First-principles data

ZnSi5P4 (I4/m, No. 87) | r²SCAN | unit-cell volume (20 atoms) 310.4 Å³
orthorhombic CsPbBr3 (Pnma) | r²SCAN | cell volume V 769.3 Å³ | number of atoms in the cell 20
SrPdSn2O6 (Cmmm, No. 65) | r2SCAN+rVV10 | cell volume (20 atoms) 259.6 Å³ | volume per atom 12.98 Å³
Rh4Pd (Immm, No. 71) | GGA-PBEsol | volume of the conventional unit cell 137.0 Å³ | number of formula units Z 2
V3Ag2GaO8 (C2/m, No. 12) | PBE+U | volume of the conventional unit cell (28 atoms) 339.6 Å³ | volume per atom 12.13 Å³
MoSeS (P-6m2) | HSE06+D3 | unit cell volume (Z = 2) 107.2 Å³ | volume per atom 17.87 Å³
Y7H2O7F5 (R3, No. 146) | r²SCAN | conventional cell volume (hexagonal axes, Z = 6) 1643 Å³
AlMnPd6 (P4/mmm) | r²SCAN | unit cell volume (8 atoms) 117.4 Å³
BaRu2O6 (Pbam) | r²SCAN | unit cell volume (18 atoms) 232.6 Å³ | volume per atom 12.92 Å³
RbCuZrSe3 (Cmcm, No. 63) | PBE0 | unit cell volume (24 atoms) 616.8 Å³
YSc2AlN4 (P2/m, No. 10) | GGA-PBEsol | cell volume (8 atoms) 91.24 Å³ | volume per atom 11.41 Å³
MgTi4O8 (F-43m, No. 216) | GGA-PBEsol | cell volume V 590.7 Å³ | number of formula units Z 4
WNb2Al (P4/mmm, No. 123) | GGA-PBEsol | unit cell volume 66.28 Å³ | number of formula units Z 1 | volume per atom 16.57 Å³
Cs4SiGeS6 (Cm, No. 8) | r²SCAN | unit cell volume 822.3 Å³ | number of formula units Z 2
BaSrHfS4 (P21/m, No. 11) | HSE | volume of the conventional unit cell 410.4 Å³ | number of formula units Z 2
La3GdO6 (Pm, No. 6) | r²SCAN | unit cell volume (10 atoms) 158.8 Å³
LaAuCd (P-62m) | r²SCAN | volume of the conventional unit cell 226.9 Å³ | number of formula units Z 3
magnesium sulfide (P63mc, No. 186) | BLYP+D3 | unit cell volume 368.2 Å³ | number of atoms in the cell 16 | volume per atom 23.01 Å³
La3Cu3Bi4 (I-43d, No. 220) | r2SCAN+rVV10 | unit-cell volume 1007 Å³ | number of atoms in the cell 40
Nb2W5 (R-3m, No. 166) | r²SCAN | volume of the unit cell (hexagonal axes) 344.6 Å³ | number of formula units Z 3
TiPtSi (F-43m, No. 216) | PET-MAD-S 1.6+D3(BJ) (machine-learned potential) | unit cell volume 199.3 Å³ | number of atoms in the cell 12
CaAgSn2 (Cmcm) | r²SCAN | unit cell volume 401.1 Å³ | number of atoms in the cell 16
CrRuO4 (I41md, No. 109) | r2SCAN+U | unit cell volume (Z = 4) 246.2 Å³
bcc Fe (Im-3m) | EAM (force field) | unit cell volume 23.55 Å³ | number of atoms in the cell 2